GAM gives NaK3S2 (P-4m2) a volume of the unit cell of 194.4 Å³ and a number of formula units Z of 1.
DFT-r2SCAN predicts that LuHfCuAl3 (R3m) has a cell volume V (hexagonal axes, Z = 3) of 310.5 Å³.
DFT-PBE predicts that ScReGa (P4/nmm) has a conventional cell volume of 105.5 Å³ and a number of atoms in the cell of 6.
DFT-HSE06 predicts that LuAlTa2O8 (Cmmm) has a volume of the conventional unit cell (Z = 2) of 277.6 Å³ and a volume per atom of 11.57 Å³.